Computed values

Task: estimate the r2SCAN meta-GGA result for NiPt (R-3m).
Answer: cell volume V (hexagonal axes, 6 atoms) 80.26 Å³